Simulation summary

Within HSE06, the Si_Al–V_O pair in α-Al₂O₃ (remark: Si_Al–v_O(-3) can rearrange into a lower defect; Si_Al–v_O can rearrange into a lower defect; some electrons of Si_Al(-3) may be the host's own) is found to have a pair binding energy for Si_Al⁻³ + V_O⁰ → (Si_Al-V_O)⁻³ (energy cost of separating the pair) of 3.05 eV.

Within HSE06, the F_N–S_N pair in wurtzite GaN (No. 186) is found to have a pair binding energy for Fermi level at the valence band maximum (energy cost of separating the pair) of -0.87 eV, a pair binding energy for Fermi level in the middle of the gap (energy cost of separating the pair) of -0.87 eV, a pair binding energy for Fermi level at the conduction band minimum (energy cost of separating the pair) of 0.85 eV and a pair binding energy for neutral pair from neutral constituents (energy cost of separating the pair) of 0.85 eV.

The Al_Zr–F_O pair in monoclinic ZrO₂ (No. 14) was studied in HSE06, where its pair binding energy for Fermi level in the middle of the gap (energy cost of separating the pair) equals 0.65 eV, its pair binding energy for Fermi level at the conduction band minimum (energy cost of separating the pair) equals 0.51 eV and its pair binding energy for neutral pair from neutral constituents (energy cost of separating the pair) equals 4.81 eV.

The Sr_Hf–Zr_Hf pair in monoclinic HfO₂ (No. 14) was studied in PBE0, where its pair binding energy for Sr_Hf⁻¹ + Zr_Hf⁰ → (Sr_Hf-Zr_Hf)⁻¹ (energy cost of separating the pair) equals 0.05 eV and its pair binding energy for Sr_Hf⁻² + Zr_Hf⁰ → (Sr_Hf-Zr_Hf)⁻² (energy cost of separating the pair) equals 0.05 eV.